Compound	Symmetry	Case	Functional	min. optical phonon freq. at Γ (imag. as negative) [cm⁻¹]
W-Ru-Zn compound WRu₂Zn	Fm-3m	at a pressure of 5 GPa	HSE06	147.0